Simulation summary

Y2O(CN2)2 (space group C2/c)
functional: r2SCAN
S_vib at 50 K: 7.2 J/(mol K)
S_vib at 100 K: 34.2 J/(mol K)
S_vib at 200 K: 98.1 J/(mol K)
S_vib at 298 K: 153.0 J/(mol K)
S_vib at 600 K: 272.7 J/(mol K)
S_vib at 1000 K: 374.4 J/(mol K)

szmikite (MnSO₄·H₂O)
functional: r²SCAN+U
constant-volume heat capacity at 50 K: 26.1 J/(mol K)
constant-volume heat capacity at 100 K: 60.3 J/(mol K)
constant-volume heat capacity at 200 K: 102.6 J/(mol K)
constant-volume heat capacity at 298 K: 129.6 J/(mol K)
constant-volume heat capacity at 600 K: 174.6 J/(mol K)
constant-volume heat capacity at 1000 K: 196.2 J/(mol K)

CrNi₆Cu (space group P4/mmm, No. 123)
functional: r2SCAN
hull distance: 31 meV atom⁻¹
energy of cohesion: 4.38 eV atom⁻¹
DOS at the Fermi level: 0.90 per eV per atom
unenhanced Sommerfeld coefficient γ: 16.96 mJ/(mol K²)
density: 8.98 g cm⁻³

TlCu₂F₈ (space group I422, No. 97)
functional: r2SCAN
hull distance: 82 meV atom⁻¹
energy of cohesion: 3.29 eV atom⁻¹
DOS at the Fermi level: 0.38 per eV per atom
unenhanced Sommerfeld coefficient γ: 9.8 mJ/(mol K²)
density: 5.68 g cm⁻³
spin-orbit-corrected formation energy per atom: -1.740 eV atom⁻¹

MoN (space group P63/mmc)
functional: PBEsol+DMFT
Sommerfeld coefficient: 1.926 mJ/(mol K²)

Ta3Ru4Sn (space group Pmmm)
functional: r2SCAN
hull distance: 86 meV atom⁻¹
energy of cohesion: 6.86 eV atom⁻¹
DOS at the Fermi level: 0.76 per eV per atom
unenhanced Sommerfeld coefficient γ: 14.32 mJ/(mol K²)
density: 13.94 g cm⁻³
spin-orbit-corrected formation energy per atom: -0.325 eV atom⁻¹

SrYPd₂P₂ (space group P3̄m1, No. 164)
functional: r2SCAN
hull distance: 0.0 meV atom⁻¹
energy of cohesion: 4.76 eV atom⁻¹
DOS at the Fermi level: 0.21 per eV per atom
unenhanced Sommerfeld coefficient γ: 2.94 mJ/(mol K²)
density: 6.13 g cm⁻³

Ba5Mg4In4 (space group I4/m)
functional: r2SCAN
hull distance: 50 meV atom⁻¹
energy of cohesion: 2.42 eV atom⁻¹
DOS at the Fermi level: 0.75 per eV per atom
unenhanced Sommerfeld coefficient γ: 22.9 mJ/(mol K²)
density: 4.47 g cm⁻³

AgAlSeS (space group Cc, No. 9)
functional: r2SCAN
constant-volume heat capacity at 50 K: 33.2 J/(mol K)
constant-volume heat capacity at 100 K: 57.2 J/(mol K)
constant-volume heat capacity at 200 K: 81.2 J/(mol K)
constant-volume heat capacity at 298 K: 90.0 J/(mol K)
constant-volume heat capacity at 600 K: 97.2 J/(mol K)
constant-volume heat capacity at 1000 K: 98.8 J/(mol K)

Mo₂SbS₂ (space group P2₁/m, No. 11)
functional: r²SCAN, harmonic
ω_upper/ω_lower of the lowest phonon gap (r2SCAN, 1 if none): 1.27
zero-point energy (r2SCAN): 43.9 meV atom⁻¹
r2SCAN phonon entropy S_ph(298 K): 134.5 J/(mol K)

LaCuW₂O₈ (space group P1̄, No. 2)
functional: r2SCAN
S_vib at 50 K: 26 J/(mol K)
S_vib at 100 K: 82 J/(mol K)
S_vib at 200 K: 186 J/(mol K)
S_vib at 298 K: 270 J/(mol K)
S_vib at 600 K: 448 J/(mol K)
S_vib at 1000 K: 593 J/(mol K)

Y₂MnRh₄P₃ (space group P4̄m2, No. 115)
functional: r2SCAN
hull distance: 44 meV atom⁻¹
energy of cohesion: 5.46 eV atom⁻¹
DOS at the Fermi level: 0.47 per eV per atom
unenhanced Sommerfeld coefficient γ: 11.2 mJ/(mol K²)
density: 7.63 g cm⁻³

MgRh₂P₂ (space group I4/mmm, No. 139)
functional: r2SCAN
hull distance: 76 meV atom⁻¹
energy of cohesion: 4.63 eV atom⁻¹
DOS at the Fermi level: 0.24 per eV per atom
unenhanced Sommerfeld coefficient γ: 2.85 mJ/(mol K²)
density: 6.56 g cm⁻³

monazite-type calcium selenate (CaSeO4)
functional: r²SCAN+rVV10, harmonic
ω_upper/ω_lower of the lowest phonon gap (r2SCAN, 1 if none): 1.05
zero-point energy (r2SCAN): 72.5 meV atom⁻¹
r2SCAN phonon entropy S_ph(298 K): 123.0 J/(mol K)
harmonic volumetric heat capacity at 298 K (dispersion-corrected r2SCAN): 2.365 MJ/(m³·K)

CaCu₈As₄ (space group I4/m, No. 87)
functional: r2SCAN
hull distance: 22 meV atom⁻¹
energy of cohesion: 3.65 eV atom⁻¹
DOS at the Fermi level: 0.30 per eV per atom
unenhanced Sommerfeld coefficient γ: 9.1 mJ/(mol K²)
density: 6.97 g cm⁻³

MoRh₅Pt₂ (space group Pbam, No. 55)
functional: r2SCAN
hull distance: 43 meV atom⁻¹
energy of cohesion: 5.69 eV atom⁻¹
DOS at the Fermi level: 1.03 per eV per atom
unenhanced Sommerfeld coefficient γ: 19.44 mJ/(mol K²)
density: 14.55 g cm⁻³
spin-orbit-corrected formation energy per atom: -0.167 eV atom⁻¹

Sc4SnSbN (space group Cmcm)
functional: r2SCAN
hull distance: 33 meV atom⁻¹
energy of cohesion: 5.04 eV atom⁻¹
DOS at the Fermi level: 0.46 per eV per atom
unenhanced Sommerfeld coefficient γ: 7.63 mJ/(mol K²)
density: 5.08 g cm⁻³
spin-orbit-corrected formation energy per atom: -1.222 eV atom⁻¹

titanium dioxide-B (TiO2)
functional: PBEsol
lowest optical-branch frequency at the BZ center (negative for an imaginary mode): 121.3 1/cm
mean linear thermal expansivity at 300 K: 3.352 ppm/K
mode-averaged Grüneisen parameter at T = 300 K: 0.750
heat capacity at constant pressure (300 K): 55.80 J/(mol K)
entropy at 298.15 K: 50.85 J/(mol K)
expt.: TiO2 (rutile, P42/mnm): Grüneisen parameter 1.65 (293 K), heat capacity 55.2 J/(mol K) (single crystal, 300 K), standard entropy 49.92 J/(mol K) (298.15 K); TiO2 (tetragonal): linear thermal expansion coefficient 9 10⁻⁶/K

LuTi2Al3Ga (space group Fmm2)
functional: PBEsol+DMFT
Sommerfeld coefficient: 17.857 mJ/(mol K²)

ThNi₂P₂ (space group Pnma, No. 62)
functional: r2SCAN
hull distance: 0.0 meV atom⁻¹
energy of cohesion: 5.52 eV atom⁻¹
DOS at the Fermi level: 0.48 per eV per atom
unenhanced Sommerfeld coefficient γ: 5.70 mJ/(mol K²)
density: 8.62 g cm⁻³
spin-orbit-corrected formation energy per atom: -1.116 eV atom⁻¹

Y₂NiZnSi₂ (space group Pmm2, No. 25)
functional: PBEsol+DMFT
Sommerfeld coefficient: 8.646 mJ/(mol K²)

Rh₃ZnIn₃ (space group R3̄m, No. 166)
functional: r2SCAN
hull distance: 38 meV atom⁻¹
energy of cohesion: 4.03 eV atom⁻¹
DOS at the Fermi level: 0.39 per eV per atom
unenhanced Sommerfeld coefficient γ: 6.44 mJ/(mol K²)
density: 9.71 g cm⁻³

AlTeS₃ (space group P2₁/c, No. 14)
functional: r²SCAN+rVV10
constant-volume heat capacity at 50 K: 36.0 J/(mol K)
constant-volume heat capacity at 100 K: 65.5 J/(mol K)
constant-volume heat capacity at 200 K: 97.0 J/(mol K)
constant-volume heat capacity at 298 K: 110.0 J/(mol K)
constant-volume heat capacity at 600 K: 120.5 J/(mol K)
constant-volume heat capacity at 1000 K: 123.0 J/(mol K)

Ti₃Nb (space group I4/mmm, No. 139)
functional: r2SCAN
hull distance: 92 meV atom⁻¹
energy of cohesion: 5.03 eV atom⁻¹
DOS at the Fermi level: 1.16 per eV per atom
unenhanced Sommerfeld coefficient γ: 10.92 mJ/(mol K²)
density: 5.59 g cm⁻³
expt.: Ti0.75Nb0.25 (alloy): Sommerfeld coefficient 8.45 mJ/(mol K²) (low-temperature specific heat)